Calculations on ScCo4Au (F-43m) with r²SCAN yield an energy above the convex hull of 104 meV/atom, a cohesive energy (E_coh) of 4.58 eV per atom, a DOS(EF) of 0.90 per eV per atom, a γ_band of 12.78 mJ/(mol K²), a ρ of 9.93 g cm⁻³ and a SOC-corrected formation energy of -0.192 eV per atom.